Calculations on La<sub>4</sub>ThP<sub>5</sub> (space group I4/m) with r²SCAN+rVV10 yield a real permittivity ε′ at 633 nm of 9.6 and a dielectric loss factor ε″ at 633 nm wavelength of 7.9. Calculations on La<sub>4</sub>Sn<sub>2</sub>N (space group I4/mmm) with r2SCAN meta-GGA yield a real permittivity ε′ at 633 nm of 5.9 and a dielectric loss factor ε″ at 633 nm wavelength of 12. Calculations on AgZnIn<sub>3</sub> (space group P2<sub>1</sub>/m) with r2SCAN meta-GGA yield a real permittivity ε′ at 633 nm of -33 and a dielectric loss factor ε″ at 633 nm wavelength of 20. Calculations on CaPt2ZnAl (space group I-4m2) with r2SCAN meta-GGA yield a real permittivity ε′ at 633 nm of -7.4 and a dielectric loss factor ε″ at 633 nm wavelength of 15. With r2SCAN meta-GGA, we obtain for CaMgPd<sub>2</sub>Ga<sub>2</sub> (space group P-3m1) a real permittivity ε′ at 633 nm of -11 and a dielectric loss factor ε″ at 633 nm wavelength of 11. Calculations on TiPd<sub>8</sub>In<sub>2</sub> (space group C2/m) with r2SCAN meta-GGA yield a real permittivity ε′ at 633 nm of -12 and a dielectric loss factor ε″ at 633 nm wavelength of 32. Calculations on La2Pd4AuAs3 (space group P-4m2) with r2SCAN meta-GGA yield a real permittivity ε′ at 633 nm of 3.0 and a dielectric loss factor ε″ at 633 nm wavelength of 13. Calculations on PdPtB (space group Pmn21) with r2SCAN meta-GGA yield a real permittivity ε′ at 633 nm of 8.3 and a dielectric loss factor ε″ at 633 nm wavelength of 17.